{"formula": "shandite-type Ni3S2Sn2", "sg": "R-3m", "xc": "PBEsol", "cell volume (hexagonal axes) [Å³]": 331.9, "number of formula units Z": 3}
{"formula": "intermetallic Pd3CuZn2", "sg": "P4/mmm", "xc": "r2SCAN", "cell volume (6 atoms) [Å³]": 81.87}
{"formula": "cesium tetrachloropalladate(II)", "sg": "P4/mmm", "xc": "MACE-MPA-0 (machine-learned potential)", "cell volume [Å³]": 278.5, "number of atoms in the cell": 7}
{"formula": "ScCu7As", "sg": "P4/nmm", "xc": "r2SCAN", "cell volume (Z = 2) [Å³]": 234.2}